Calculated properties

Within r²SCAN+rVV10 with HSE06 band edges, germanium incorporated on the phosphorus sublattice in silver phosphide AgP$_{15}$ (No. 2) (Wyckoff position 2i (0.37, 0.55, 0.63)) is found to have an acceptor level (0/-1) above E$_{v}$ of 0.68 eV and an acceptor level (0/-1) below E$_{c}$ of 0.97 eV.

Silicon incorporated on the aluminum sublattice in pseudobrookite-type Al$_{2}$O$_{5}$Ti was studied in r²SCAN with HSE06 band edges (remark: further charges may be stable), where its donor level (+1/0) above E$_{v}$ equals 3.75 eV and its donor level (+1/0) below E$_{c}$ equals 1.00 eV.